Simulation summary

Q: What does PBE give for BeSiN2 in P-6m2?
A: The unit cell volume is 38.97 Å³ and the number of atoms in the cell is 4.